{"formula": "β-gallium oxide", "case": "fluorine-for-oxygen substitution paired with a fluorine-for-oxygen substitution", "xc": "HSE06", "remark": "shallow levels aren't counted", "only stable charge [e]": 2}
{"formula": "gallium arsenide", "case": "beryllium-for-gallium substitution paired with a selenium-for-arsenic substitution", "xc": "HSE06", "remark": "shallow levels aren't counted", "only stable charge [e]": 0}